rhombohedral Ge3Si2 in R3m, No. 160 was studied in GGA-PBE, where its cell volume V (hexagonal axes) equals 669.6 Å³ and its number of formula units Z equals 6.